DFT results

Compound, Functional, Unit cell volume (12 atoms) [Å³]
C49 zirconium disilicide, PET-MAD-S 1.6 (machine-learned potential), 200.8